First-principles data

At the PBEsol level, MgCd4SSe4 in R3m (remark: without LO-TO splitting) shows a top optical phonon of 302 cm⁻¹.

At the r²SCAN+rVV10 level, K2BiScTe4 in P2/m (remark: without LO-TO splitting) shows a top optical phonon of 207 cm⁻¹.

At the PBEsol level, Bi2Si2O7 in C2/m (at 12 gigapascals) (remark: without LO-TO splitting) shows a top optical phonon of 985 cm⁻¹.

According to PET-OMat-S (machine-learned potential), Hf3TiO8 in C2/m (remark: without LO-TO splitting) has a top optical phonon of 777 cm⁻¹.

At the PBEsol+D3 level, RbLiGeF6 in P312 (remark: without LO-TO splitting) shows a top optical phonon of 586 cm⁻¹.

According to r2SCAN, zincblende BePo (remark: without LO-TO splitting) has a top optical phonon of 426 cm⁻¹.

At the PBEsol level, Cs2KAlCl6 in Fm-3m (remark: without LO-TO splitting) shows a top optical phonon of 346 cm⁻¹.

At the PBEsol level, Sc3Cu2Hg in P4/mmm (remark: without LO-TO splitting) shows a top optical phonon of 236 cm⁻¹.

At the PBEsol level, V3Fe in Pm-3n (remark: without LO-TO splitting) shows a top optical phonon of 368 cm⁻¹.

At the r2SCAN level, LiNaZnS2 in C2/c (remark: without LO-TO splitting) shows a top optical phonon of 399 cm⁻¹.

At the r2SCAN level, Ir2CuAl4 in R-3m (remark: without LO-TO splitting) shows a top optical phonon of 366 cm⁻¹.

According to PET-OMat-S (machine-learned potential), Sc3Co2Zn in P4/mmm (remark: not the ground state; without LO-TO splitting) has a top optical phonon of 282 cm⁻¹.